Calculated properties

[r²SCAN+rVV10] CrV₂Se₄S₂ (space group P3m1) (remark: has imaginary modes): most imaginary phonon frequency = -45 cm-1, highest phonon frequency = 377 cm-1
[r²SCAN] hexagonal gadolinium trihydride (space group P-3c1) (remark: has imaginary modes): most imaginary phonon frequency = -158 cm-1
[r²SCAN+U] AuCr(SO₄)₂ (space group C2/m) (remark: has imaginary modes): most imaginary phonon frequency = -93 cm-1, highest phonon frequency = 1242 cm-1, highest longitudinal phonon frequency at gamma = 1230 cm-1
[r²SCAN] Sr₂MgWN₄ (space group Pmmn) (remark: has imaginary modes): most imaginary phonon frequency = -39 cm-1, highest phonon frequency = 968 cm-1, highest longitudinal phonon frequency at gamma = 968 cm-1